Calculated properties

Task: estimate the DD-RSH-CAM result for a magnesium-on-indium substitution (Mg_In) in orthorhombic InGaS₃ (space group Cmc2₁).
Answer: transition level above valence band (+1/-1) 1.00 eV and transition level below conduction band (+1/-1) 2.24 eV